* ordered HgS<sub>0.75</sub>Se<sub>0.25</sub> (space group P3m1): Stillinger-Weber (force field) lowest Γ-point phonon frequency excluding acoustic modes (imaginary reported as negative) 35.09 cm-1
* LaRbSe<sub>2</sub> (space group R-3m): DFT (PBEsol) lowest Γ-point phonon frequency excluding acoustic modes (imaginary reported as negative) 66.28 cm-1, lattice thermal conductivity (κ<sub>xx</sub> + κ<sub>yy</sub> + κ<sub>zz</sub>)/3 at 300 K 2.468 W m⁻¹ K⁻¹, phonon thermal conductivity perpendicular to the c-axis at 300 K 2.970 W m⁻¹ K⁻¹, lattice contribution to the c-axis thermal conductivity at 300 K 1.465 W m⁻¹ K⁻¹, κ<sub>l</sub>,avg (300 K, no isotope scattering) 2.495 W m⁻¹ K⁻¹
* CoGe<sub>2</sub>Ni<sub>3</sub>Si<sub>2</sub> (space group Pm): MACE-MPA-0 (machine-learned potential) lowest Γ-point phonon frequency excluding acoustic modes (imaginary reported as negative) 121.7 cm-1
* ordered Ga<sub>0.5</sub>Al<sub>0.5</sub>P (space group P-4m2): DFT (PBEsol) lowest Γ-point phonon frequency excluding acoustic modes (imaginary reported as negative) 89.95 cm-1, lattice thermal conductivity (κ<sub>xx</sub> + κ<sub>yy</sub> + κ<sub>zz</sub>)/3 at 300 K 39.65 W m⁻¹ K⁻¹, phonon thermal conductivity perpendicular to the c-axis at 300 K 44.51 W m⁻¹ K⁻¹, lattice contribution to the c-axis thermal conductivity at 300 K 29.93 W m⁻¹ K⁻¹, κ<sub>l</sub>,avg (300 K, no isotope scattering) 40.71 W m⁻¹ K⁻¹
* MgSiSr (space group P-6m2): PET-MAD-S 1.6 (machine-learned potential) lowest Γ-point phonon frequency excluding acoustic modes (imaginary reported as negative) 117.5 cm-1
* Hf<sub>2</sub>N<sub>4</sub>NbTi (space group I-4m2): DFT (PBEsol) lowest Γ-point phonon frequency excluding acoustic modes (imaginary reported as negative) 141.2 cm-1
* B2 RuTi, +3% uniaxial strain along [001], other dimensions held: DFT-LDA lowest Γ-point phonon frequency excluding acoustic modes (imaginary reported as negative) 211.6 cm-1
* Ir<sub>2</sub>TiW (space group P4/mmm): PET-MAD-S 1.6 (machine-learned potential) lowest Γ-point phonon frequency excluding acoustic modes (imaginary reported as negative) 85.78 cm-1
* ordered Sn<sub>0.5</sub>Ge<sub>0.5</sub> (space group Pmma), +1.5% shear strain between [100] and [010]: PBE+D3(BJ) lowest Γ-point phonon frequency excluding acoustic modes (imaginary reported as negative) 44.65 cm-1
* L10 AuCu (space group P4/mmm), +0.5% biaxial strain in the (001) plane: EAM (force field) lowest Γ-point phonon frequency excluding acoustic modes (imaginary reported as negative) 141.6 cm-1
* ordered MoAs<sub>0.5</sub>Sb<sub>0.5</sub> (space group P-6m2): DFT (r2SCAN) lowest Γ-point phonon frequency excluding acoustic modes (imaginary reported as negative) 155.3 cm-1, phonon contribution to the basal-plane electrical resistivity at 300 K 22.93 μΩ·cm, phonon-limited electrical resistivity ρ<sub>c</sub> at 300 K 17.65 μΩ·cm, electron-phonon coupling parameter 0.337, average distance an electron travels between collisions at 300 K 6.591 nm
* CNNb<sub>2</sub>Zr<sub>2</sub> (space group P4mm): DFT (PBEsol) lowest Γ-point phonon frequency excluding acoustic modes (imaginary reported as negative) 99.01 cm-1, phonon contribution to the basal-plane electrical resistivity at 300 K 40.92 μΩ·cm, phonon-limited electrical resistivity ρ<sub>c</sub> at 300 K 143.3 μΩ·cm, electron-phonon coupling parameter 0.777, average distance an electron travels between collisions at 300 K 2.365 nm
* SeTeW (space group P-3m1): r²SCAN+D3(BJ) lowest Γ-point phonon frequency excluding acoustic modes (imaginary reported as negative) 22.19 cm-1
* ordered Hf<sub>0.5</sub>Zr<sub>0.5</sub>VN<sub>2</sub> (space group P4/mmm): DFT (PBEsol) lowest Γ-point phonon frequency excluding acoustic modes (imaginary reported as negative) 97.47 cm-1
* zinc silicon nitride (space group R3m): DFT (PBE) lowest Γ-point phonon frequency excluding acoustic modes (imaginary reported as negative) 172.9 cm-1
* Mo<sub>2</sub>Ti (space group I4/mmm): DFT (PBEsol) lowest Γ-point phonon frequency excluding acoustic modes (imaginary reported as negative) 223.2 cm-1, phonon contribution to the basal-plane electrical resistivity at 300 K 6.814 μΩ·cm, phonon-limited electrical resistivity ρ<sub>c</sub> at 300 K 15.73 μΩ·cm, electron-phonon coupling parameter 0.317, average distance an electron travels between collisions at 300 K 9.706 nm
* WMoC (space group R3m): SevenNet-l3i5 (machine-learned potential) lowest Γ-point phonon frequency excluding acoustic modes (imaginary reported as negative) 122.2 cm-1
* Mo2Al3 (space group I4/mmm): DFT (PBEsol) lowest Γ-point phonon frequency excluding acoustic modes (imaginary reported as negative) 139.3 cm-1
* BeTe<sub>4</sub>Zn<sub>3</sub> (space group P3m1), +3.6% shear strain between [1-100] and [0001]: PET-OMat-S (machine-learned potential) lowest Γ-point phonon frequency excluding acoustic modes (imaginary reported as negative) 34.64 cm-1
* zinc-blende ZnSe (space group F-43m), +0.8% biaxial strain in the (001) plane: DFT (PBE) lowest Γ-point phonon frequency excluding acoustic modes (imaginary reported as negative) 205.6 cm-1
* AlB2-type yttrium diboride, +1.5% biaxial strain in the (10-10) plane: DFT (r2SCAN) lowest Γ-point phonon frequency excluding acoustic modes (imaginary reported as negative) 334.7 cm-1, electron-phonon coupling parameter 0.434, average distance an electron travels between collisions at 300 K 8.992 nm
* KSe<sub>2</sub>Y (space group R-3m): DFT (PBEsol) lowest Γ-point phonon frequency excluding acoustic modes (imaginary reported as negative) 101.2 cm-1, lattice thermal conductivity (κ<sub>xx</sub> + κ<sub>yy</sub> + κ<sub>zz</sub>)/3 at 300 K 4.422 W m⁻¹ K⁻¹, phonon thermal conductivity perpendicular to the c-axis at 300 K 5.473 W m⁻¹ K⁻¹, lattice contribution to the c-axis thermal conductivity at 300 K 2.321 W m⁻¹ K⁻¹, κ<sub>l</sub>,avg (300 K, no isotope scattering) 4.536 W m⁻¹ K⁻¹
* MgCdZnO3 (space group Cm): SevenNet-l3i5 (machine-learned potential) lowest Γ-point phonon frequency excluding acoustic modes (imaginary reported as negative) 56.43 cm-1
* ordered InP<sub>0.5</sub>Sb<sub>0.5</sub> (space group P-4m2): DFT-LDA lowest Γ-point phonon frequency excluding acoustic modes (imaginary reported as negative) 48.52 cm-1